Simulation summary

With r²SCAN, we obtain for Au6CaLa2 (space group P6/mmm, No. 191) a ΔE_hull of 13 meV per atom, a cohesive energy per atom of 4.22 eV atom⁻¹, an electronic DOS g(EF) of 0.69 per eV per atom, an unrenormalised electronic heat capacity coefficient of 14.67 mJ/(mol K²), a volumetric mass density of 11.6 g/cm3 and an E_form (SOC) of -0.841 eV atom⁻¹. With r²SCAN, we obtain for Ge2PSc6Se3 (space group C2/m, No. 12) a ΔE_hull of 0.0 meV per atom, a cohesive energy per atom of 5.15 eV atom⁻¹, an electronic DOS g(EF) of 0.20 per eV per atom, an unrenormalised electronic heat capacity coefficient of 5.8 mJ/(mol K²) and a volumetric mass density of 4.62 g/cm3. With r²SCAN, we obtain for ordered VMnFeGe0.5Si0.5 (space group P-4m2, No. 115) a ΔE_hull of 52 meV per atom, a cohesive energy per atom of 4.48 eV atom⁻¹, an electronic DOS g(EF) of 0.06 per eV per atom, an unrenormalised electronic heat capacity coefficient of 0.60 mJ/(mol K²) and a volumetric mass density of 7.90 g/cm3. With r²SCAN, we obtain for PtSiTi (space group P-62m, No. 189) a ΔE_hull of 45 meV per atom, a cohesive energy per atom of 6.03 eV atom⁻¹, an electronic DOS g(EF) of 0.35 per eV per atom, an unrenormalised electronic heat capacity coefficient of 2.49 mJ/(mol K²), a volumetric mass density of 10.13 g/cm3 and an E_form (SOC) of -1.017 eV atom⁻¹. Calculations on La3Pd2Si4Zn2 (space group Immm, No. 71) with r²SCAN yield a ΔE_hull of 22 meV per atom, a cohesive energy per atom of 4.61 eV atom⁻¹, an electronic DOS g(EF) of 0.41 per eV per atom, an unrenormalised electronic heat capacity coefficient of 10.6 mJ/(mol K²) and a volumetric mass density of 6.39 g/cm3. With r²SCAN, we obtain for IrLiRuSi (space group F-43m, No. 216) a ΔE_hull of 30 meV per atom, a cohesive energy per atom of 5.47 eV atom⁻¹, an electronic DOS g(EF) of 0.70 per eV per atom, an unrenormalised electronic heat capacity coefficient of 6.60 mJ/(mol K²), a volumetric mass density of 11.39 g/cm3 and an E_form (SOC) of -0.546 eV atom⁻¹. Calculations on GaIr2MgSc4 (space group R-3m, No. 166) with r²SCAN yield a ΔE_hull of 49 meV per atom, a cohesive energy per atom of 5.11 eV atom⁻¹, an electronic DOS g(EF) of 0.53 per eV per atom, an unrenormalised electronic heat capacity coefficient of 10.00 mJ/(mol K²), a volumetric mass density of 7.58 g/cm3 and an E_form (SOC) of -0.747 eV atom⁻¹. Calculations on AsLa6S5 (space group C2/m, No. 12) with r2SCAN+rVV10 yield a ΔE_hull of 1 meV per atom, a cohesive energy per atom of 6.02 eV atom⁻¹, an electronic DOS g(EF) of 0.48 per eV per atom, an unrenormalised electronic heat capacity coefficient of 13.7 mJ/(mol K²) and a volumetric mass density of 5.70 g/cm3. With r2SCAN+rVV10, we obtain for Bi6In5 (space group Immm, No. 71) a ΔE_hull of 97 meV per atom, a cohesive energy per atom of 2.53 eV atom⁻¹, an electronic DOS g(EF) of 0.47 per eV per atom, an unrenormalised electronic heat capacity coefficient of 12.1 mJ/(mol K²), a volumetric mass density of 9.22 g/cm3 and an E_form (SOC) of 0.050 eV atom⁻¹. With r²SCAN, we obtain for HgSr (space group Pm-3m, No. 221) a ΔE_hull of 0.0 meV per atom, a cohesive energy per atom of 1.71 eV atom⁻¹, an electronic DOS g(EF) of 0.62 per eV per atom, an unrenormalised electronic heat capacity coefficient of 2.94 mJ/(mol K²), a volumetric mass density of 7.66 g/cm3 and an E_form (SOC) of -0.640 eV atom⁻¹. With r²SCAN, we obtain for BaInLa (space group P4/nmm, No. 129) a ΔE_hull of 39 meV per atom, a cohesive energy per atom of 3.23 eV atom⁻¹, an electronic DOS g(EF) of 0.80 per eV per atom, an unrenormalised electronic heat capacity coefficient of 5.64 mJ/(mol K²) and a volumetric mass density of 5.28 g/cm3. With r²SCAN, we obtain for AgInSc2 (space group P4/mmm, No. 123) a ΔE_hull of 22 meV per atom, a cohesive energy per atom of 3.74 eV atom⁻¹, an electronic DOS g(EF) of 0.77 per eV per atom, an unrenormalised electronic heat capacity coefficient of 7.28 mJ/(mol K²) and a volumetric mass density of 6.10 g/cm3. With r²SCAN, we obtain for Al10Nb (space group Fd-3m, No. 227) a ΔE_hull of 74 meV per atom, a cohesive energy per atom of 3.95 eV atom⁻¹, an electronic DOS g(EF) of 0.42 per eV per atom, an unrenormalised electronic heat capacity coefficient of 10.8 mJ/(mol K²) and a volumetric mass density of 3.10 g/cm3. Calculations on As2AuPdSr (space group P4/nmm, No. 129) with r²SCAN yield a ΔE_hull of 62 meV per atom, a cohesive energy per atom of 3.73 eV atom⁻¹, an electronic DOS g(EF) of 0.26 per eV per atom, an unrenormalised electronic heat capacity coefficient of 3.05 mJ/(mol K²), a volumetric mass density of 8.58 g/cm3 and an E_form (SOC) of -0.718 eV atom⁻¹. With r²SCAN, we obtain for CuPd9Y2 (space group P4/mmm, No. 123) a ΔE_hull of 32 meV per atom, a cohesive energy per atom of 4.67 eV atom⁻¹, an electronic DOS g(EF) of 0.90 per eV per atom, an unrenormalised electronic heat capacity coefficient of 25.6 mJ/(mol K²) and a volumetric mass density of 10.23 g/cm3. With r2SCAN+rVV10, we obtain for GaLa2Te (space group Cmcm, No. 63) a ΔE_hull of 36 meV per atom, a cohesive energy per atom of 4.75 eV atom⁻¹, an electronic DOS g(EF) of 0.34 per eV per atom, an unrenormalised electronic heat capacity coefficient of 3.20 mJ/(mol K²), a volumetric mass density of 6.35 g/cm3 and an E_form (SOC) of -1.252 eV atom⁻¹. Calculations on B2GeRu5Sc2 (space group P4/mbm, No. 127) with r²SCAN yield a ΔE_hull of 0.0 meV per atom, a cohesive energy per atom of 6.22 eV atom⁻¹, an electronic DOS g(EF) of 0.75 per eV per atom, an unrenormalised electronic heat capacity coefficient of 17.7 mJ/(mol K²) and a volumetric mass density of 8.79 g/cm3. With r²SCAN, we obtain for Bi2Pt3Sb2 (space group P2_1/c, No. 14) a ΔE_hull of 61 meV per atom, a cohesive energy per atom of 4.14 eV atom⁻¹, an electronic DOS g(EF) of 0.40 per eV per atom, an unrenormalised electronic heat capacity coefficient of 6.65 mJ/(mol K²), a volumetric mass density of 12.36 g/cm3 and an E_form (SOC) of -0.259 eV atom⁻¹. Calculations on MoNi14Pt (space group Amm2) with r²SCAN yield a ΔE_hull of 82 meV per atom, a cohesive energy per atom of 4.74 eV atom⁻¹, an electronic DOS g(EF) of 1.05 per eV per atom, an unrenormalised electronic heat capacity coefficient of 39.7 mJ/(mol K²), a volumetric mass density of 10.26 g/cm3 and an E_form (SOC) of 0.033 eV atom⁻¹. Calculations on Cu3FeS4 (space group I-42m, No. 121) with r²SCAN yield a ΔE_hull of 5 meV per atom, a cohesive energy per atom of 3.93 eV atom⁻¹, an electronic DOS g(EF) of 0.47 per eV per atom, an unrenormalised electronic heat capacity coefficient of 8.80 mJ/(mol K²) and a volumetric mass density of 4.41 g/cm3. Experiment gives Cu3FeS4 (idaite) a density of 4.2 g/cm³ (specific gravity). With r²SCAN, we obtain for BaCu2Si3 (space group Cmcm, No. 63) a ΔE_hull of 82 meV per atom, a cohesive energy per atom of 4.19 eV atom⁻¹, an electronic DOS g(EF) of 0.36 per eV per atom, an unrenormalised electronic heat capacity coefficient of 5.10 mJ/(mol K²) and a volumetric mass density of 5.08 g/cm3. Calculations on Al2Pt4YZn (space group R-3m, No. 166) with r²SCAN yield a ΔE_hull of 67 meV per atom, a cohesive energy per atom of 5.47 eV atom⁻¹, an electronic DOS g(EF) of 0.31 per eV per atom, an unrenormalised electronic heat capacity coefficient of 5.76 mJ/(mol K²), a volumetric mass density of 12.25 g/cm3 and an E_form (SOC) of -1.002 eV atom⁻¹. Calculations on Ba21Si2O5 (space group Fd-3m) with r²SCAN yield a ΔE_hull of 40 meV per atom, a cohesive energy per atom of 3.43 eV atom⁻¹, an electronic DOS g(EF) of 0.43 per eV per atom, an unrenormalised electronic heat capacity coefficient of 28.0 mJ/(mol K²) and a volumetric mass density of 4.22 g/cm3. With r²SCAN, we obtain for Co3Pt (space group Cmmm, No. 65) a ΔE_hull of 96 meV per atom, a cohesive energy per atom of 4.99 eV atom⁻¹, an electronic DOS g(EF) of 0.72 per eV per atom, an unrenormalised electronic heat capacity coefficient of 6.76 mJ/(mol K²), a volumetric mass density of 12.59 g/cm3 and an E_form (SOC) of -0.019 eV atom⁻¹. With r²SCAN, we obtain for AsLaS (space group I4/mmm, No. 139) a ΔE_hull of 49 meV per atom, a cohesive energy per atom of 5.11 eV atom⁻¹, an electronic DOS g(EF) of 0.09 per eV per atom, an unrenormalised electronic heat capacity coefficient of 0.63 mJ/(mol K²) and a volumetric mass density of 5.73 g/cm3. Calculations on Co6TiZn5 (space group P2/m, No. 10) with r²SCAN yield a ΔE_hull of 100 meV per atom, a cohesive energy per atom of 3.39 eV atom⁻¹, an electronic DOS g(EF) of 0.44 per eV per atom, an unrenormalised electronic heat capacity coefficient of 12.5 mJ/(mol K²) and a volumetric mass density of 8.29 g/cm3. Calculations on NiRuY2 (space group Amm2, No. 38) with r²SCAN yield a ΔE_hull of 31 meV per atom, a cohesive energy per atom of 5.12 eV atom⁻¹, an electronic DOS g(EF) of 0.59 per eV per atom, an unrenormalised electronic heat capacity coefficient of 5.56 mJ/(mol K²) and a volumetric mass density of 6.69 g/cm3. Calculations on HfZr2NiRh2In3 (space group Amm2) with r²SCAN yield a ΔE_hull of 4 meV per atom, a cohesive energy per atom of 5.16 eV atom⁻¹, an electronic DOS g(EF) of 0.41 per eV per atom, an unrenormalised electronic heat capacity coefficient of 8.73 mJ/(mol K²), a volumetric mass density of 9.80 g/cm3 and an E_form (SOC) of -0.665 eV atom⁻¹. Calculations on Au5Pd6V (space group Immm, No. 71) with r²SCAN yield a ΔE_hull of 0.0 meV per atom, a cohesive energy per atom of 4.04 eV atom⁻¹, an electronic DOS g(EF) of 0.41 per eV per atom, an unrenormalised electronic heat capacity coefficient of 11.5 mJ/(mol K²), a volumetric mass density of 14.59 g/cm3 and an E_form (SOC) of -0.183 eV atom⁻¹. Calculations on Sc3Zn (space group Immm, No. 71) with r²SCAN yield a ΔE_hull of 46 meV per atom, a cohesive energy per atom of 3.56 eV atom⁻¹, an electronic DOS g(EF) of 0.76 per eV per atom, an unrenormalised electronic heat capacity coefficient of 7.16 mJ/(mol K²) and a volumetric mass density of 3.86 g/cm3. Calculations on Au4Ca2Sr (space group Immm, No. 71) with r²SCAN yield a ΔE_hull of 0.0 meV per atom, a cohesive energy per atom of 3.64 eV atom⁻¹, an electronic DOS g(EF) of 0.40 per eV per atom, an unrenormalised electronic heat capacity coefficient of 6.58 mJ/(mol K²), a volumetric mass density of 8.88 g/cm3 and an E_form (SOC) of -0.830 eV atom⁻¹. Calculations on AsBiSc4Se2 (space group P2/m, No. 10) with r²SCAN yield a ΔE_hull of 60 meV per atom, a cohesive energy per atom of 4.79 eV atom⁻¹, an electronic DOS g(EF) of 0.48 per eV per atom, an unrenormalised electronic heat capacity coefficient of 8.96 mJ/(mol K²), a volumetric mass density of 5.84 g/cm3 and an E_form (SOC) of -1.490 eV atom⁻¹.